DFT results

formula & space group & functional & result \\
\hline
Na3NbO4 & C2/m & r2SCAN+rVV10 & cell volume V 763.5 Å³; number of formula units Z 8 \\
Cu3PS4 & Pmn21 & r2SCAN & cell volume V 274.2 Å³; number of formula units Z 2 \\
La$_{8}$Co$_{3}$Ag$_{2}$ & #10 & r2SCAN & cell volume V (13 atoms) 389.3 Å³ \\
C$_{13}$H$_{10}$N$_{4}$O$_{5}$ & #5 & r2SCAN+D3(BJ)-ATM & cell volume V (Z = 2) 615.8 Å³ \\
LaIr$_{2}$ & #227 & B3LYP & cell volume V 475.0 Å³; number of atoms in the cell 24; volume per atom 19.79 Å³ \\
TaNb3CN & Imm2 & PET-OMAD-S (machine-learned potential) & cell volume V 164.0 Å³; number of formula units Z 2 \\
Mg$_{2}$Ge$_{2}$BiSb$_{3}$ & #5 & HSE06 & cell volume V 512.1 Å³; number of formula units Z 2 \\
HfSn$_{4}$Se$_{9}$Te & #156 & r2SCAN+rVV10 & cell volume V 399.8 Å³; number of atoms in the cell 15 \\
ordered Ge$_{0.5}$Si$_{0.5}$O$_{2}$ & #65 & LDA & cell volume V (12 atoms) 101.0 Å³ \\
In$_{5}$P$_{3}$As$_{2}$ & #8 & PBE & cell volume V 553.2 Å³; number of formula units Z 2 \\
CoV$_{2}$O$_{5}$F$_{2}$ & #30 & r2SCAN+U & cell volume V 269.6 Å³; number of formula units Z 2 \\
Pb$_{2}$Zn$_{2}$SnSe$_{5}$ & #160 & PBEsol & cell volume V (hexagonal axes) 1421 Å³; number of atoms in the cell 60 \\